Computed values

heazlewoodite (Ni3S2)
functional: r2SCAN+rVV10
cell volume (hexagonal axes): 194.7 Å³
number of formula units Z: 3

La2Pd4Pt2Ge [I4/mmm]
functional: r2SCAN meta-GGA
unit cell volume: 347.8 Å³
number of atoms in the cell: 18